{"formula": "CuPtLa2", "sg": "Amm2", "xc": "DFT (PBEsol)", "conventional cell volume (Z = 2) [Å³]": 193.9}
{"formula": "GaAgTe2", "sg": "I4/mcm", "xc": "MACE-MPA-0 (machine-learned potential)", "conventional cell volume (16 atoms) [Å³]": 431.8, "volume per atom [Å³]": 26.99}
{"formula": "GaIr3Sr2", "sg": "R-3m", "xc": "r2SCAN meta-GGA", "conventional cell volume (hexagonal axes) [Å³]": 344.2, "number of atoms in the cell": 18}
{"formula": "ordered Sn0.25Ge0.75O2", "sg": "Immm", "xc": "DFT (PBE)", "conventional cell volume [Å³]": 251.6, "number of atoms in the cell": 24, "volume per atom [Å³]": 10.48}
{"formula": "Cu10PtNi5", "sg": "Cmmm", "xc": "r2SCAN meta-GGA", "conventional cell volume [Å³]": 365.0, "number of formula units Z": 2}
{"formula": "AlRbO2", "sg": "Pna21", "xc": "DFT (PBE)", "conventional cell volume [Å³]": 258.2, "number of formula units Z": 4, "volume per atom [Å³]": 16.14}
{"formula": "Mo3VTi4C4", "sg": "R3m", "xc": "PET-MAD-S 1.6 (machine-learned potential)", "conventional cell volume (hexagonal axes, 36 atoms) [Å³]": 446.8}
{"formula": "CdHg2Cs2GeTe6", "sg": "C2/c", "xc": "r2SCAN+rVV10", "conventional cell volume (Z = 8) [Å³]": 3744}
{"formula": "AgIr2Cd3", "sg": "P4/mmm", "xc": "HSE06 hybrid DFT", "conventional cell volume [Å³]": 103.3, "number of formula units Z": 1, "volume per atom [Å³]": 17.22}
{"formula": "Zr3Sb2", "sg": "R-3m", "xc": "OFR2", "conventional cell volume (hexagonal axes, Z = 6) [Å³]": 735.7}
{"formula": "1T-PdSe2", "sg": "P-3m1", "xc": "SCAN+rVV10", "conventional cell volume (3 atoms) [Å³]": 59.67}
{"formula": "half-Heusler IrHfSb", "xc": "LAK", "conventional cell volume (Z = 4) [Å³]": 255.2}
{"formula": "Pd4Rh2H", "sg": "P-3m1", "xc": "r2SCAN meta-GGA", "conventional cell volume [Å³]": 90.16, "number of atoms in the cell": 7, "volume per atom [Å³]": 12.88}
{"formula": "PbZn4SeTe4", "sg": "R3m", "xc": "r2SCANh", "conventional cell volume (hexagonal axes, 30 atoms) [Å³]": 905.5}
{"formula": "PbSnTe3", "sg": "R3m", "xc": "PET-OMAD-S (machine-learned potential)", "conventional cell volume (hexagonal axes) [Å³]": 469.2, "number of atoms in the cell": 15, "volume per atom [Å³]": 31.28}
{"formula": "Nb4GaC2", "sg": "P63/mmc", "xc": "r2SCAN meta-GGA", "conventional cell volume (14 atoms) [Å³]": 201.2, "volume per atom [Å³]": 14.37}
{"formula": "GeSc2Te4", "sg": "R3m", "xc": "r2SCAN+rVV10", "conventional cell volume (hexagonal axes, Z = 3) [Å³]": 617.6}
{"formula": "Y2Se", "sg": "P-3m1", "xc": "r2SCAN+rVV10", "conventional cell volume (Z = 1) [Å³]": 83.10}
{"formula": "Al5W", "sg": "P6322", "xc": "DFT-LDA", "conventional cell volume [Å³]": 178.7, "number of atoms in the cell": 12}
{"formula": "Pd3NbGe2", "sg": "P63/mmc", "xc": "MACE-MPA-0 (machine-learned potential)", "conventional cell volume (Z = 2) [Å³]": 183.5}
{"formula": "Zn2SSe", "sg": "P-4m2", "xc": "DFT-LDA", "conventional cell volume [Å³]": 159.5, "number of formula units Z": 2}
{"formula": "Sb3Te2", "sg": "R-3m", "xc": "vdW-DF3-opt2", "conventional cell volume (hexagonal axes, 15 atoms) [Å³]": 471.0}
{"formula": "Hf2CaSrO6", "sg": "Imm2", "xc": "SevenNet-l3i5 (machine-learned potential)", "conventional cell volume [Å³]": 270.1, "number of formula units Z": 2}
{"formula": "HgGdCsSe3", "sg": "Cmcm", "xc": "DFT (PBE)", "conventional cell volume [Å³]": 798.7, "number of atoms in the cell": 24, "volume per atom [Å³]": 33.28}